First-principles data

Q: What does DFT-r2SCAN give for PdHg2 [Fm-3m]?
A: The unit cell volume (Z = 4) is 265.8 Å³.

Q: What does PET-OMat-S (machine-learned potential) give for Pt2Pb3 [P-3m1, #164]?
A: The unit-cell volume (5 atoms) is 126.4 Å³.

Q: What does DFT-r2SCAN give for CrIn [P4/nmm, #129] (remark: not the ground state; doubtful)?
A: The unit cell volume is 68.92 Å³ and the number of atoms in the cell is 4.

Task: estimate the DFT-r2SCAN result for lanthanum vanadate (LaVO4) [Pbcn, #60].
Answer: conventional cell volume (24 atoms) 333.8 Å³ and volume per atom 13.91 Å³

Task: estimate the r²SCAN+rVV10 result for NaFe2SbO4(SO4)2 [P-1].
Answer: cell volume 470.2 Å³ and number of formula units Z 2

Q: What does r²SCAN+rVV10 give for Ta2BO2 [P-3m1, #164]?
A: The conventional cell volume is 59.60 Å³ and the number of atoms in the cell is 5.

Task: estimate the SevenNet-l3i5 (machine-learned potential) result for Hf2Ag [I4/mmm, #139].
Answer: unit-cell volume (6 atoms) 124.8 Å³

Task: estimate the r²SCAN+rVV10 result for CoFeMoO6 [P42nm, #102].
Answer: unit-cell volume (18 atoms) 179.1 Å³ and volume per atom 9.950 Å³

Task: estimate the DFT (LDA) result for CdHgS2 [P-4m2, #115].
Answer: unit cell volume (4 atoms) 96.84 Å³

Q: What does DFT-r2SCAN give for Mo5N6 [P63/mcm]?
A: The cell volume V is 229.5 Å³ and the number of atoms in the cell is 22.

Task: estimate the rigid-ion Morse (force field) result for Mg2Zn2SnGeO8 [C2/m, #12].
Answer: volume of the unit cell (28 atoms) 306.1 Å³

Q: What does vdW-DF3-opt2 give for ruthenium (Ru)?
A: The conventional cell volume is 27.10 Å³ and the number of atoms in the cell is 2.

Q: What does SevenNet-0 (machine-learned potential) give for CsKH2F4 [I422, #97]?
A: The unit-cell volume is 273.2 Å³, the number of atoms in the cell is 16 and the volume per atom is 17.08 Å³.

Q: What does DFT-r2SCAN give for rhodium (Rh) [P63/mmc, #194]?
A: The volume of the conventional unit cell is 54.96 Å³, the number of atoms in the cell is 4 and the volume per atom is 13.74 Å³.

Task: estimate the SevenNet-l3i5 (machine-learned potential) result for PbGa2O4 [Ama2, #40].
Answer: unit-cell volume 442.3 Å³ and number of formula units Z 4

Q: What does RPBE give for K2EuGeSe5 [P21/c, #14] (remark: it relaxed far from the starting structure)?
A: The volume of the unit cell is 1171 Å³ and the number of formula units Z is 4.